{"compound": "AgCuNiSn", "space_group": "Pmn21", "method": "DFT-LDA", "volume of the conventional unit cell (Z = 2) [Å³]": 114.2}
{"compound": "Ruddlesden–Popper K2NiF4", "method": "GGA-PBE", "volume of the conventional unit cell [Å³]": 218.7, "number of atoms in the cell": 14, "volume per atom [Å³]": 15.62}
{"compound": "Mn3Fe3SiP2", "space_group": "P-62m", "method": "r2SCAN meta-GGA", "volume of the conventional unit cell (Z = 1) [Å³]": 105.5}
{"compound": "Pd2Se3S", "space_group": "P-3m1", "method": "r²SCAN+rVV10", "volume of the conventional unit cell (12 atoms) [Å³]": 231.7}